DFT results

Zn6SeSTe4 in I222, -2.4% biaxial strain in the (010) plane, other dimensions held; HSE06 hybrid DFT; calculated minimum vertical band gap: 1.419 eV; E$_{strained}$ − E$_{unstrained}$: 12.74 meV per atom; ⟨σ$_{∥}$⟩ (tension positive): -3.775 GPa
ScCuZn11 in C2/m; r2SCAN meta-GGA; mean Bader charge on scandium atoms: 1.53 e; mean Bader charge on copper atoms: -0.33 e; mean Bader charge on zinc atoms: -0.11 e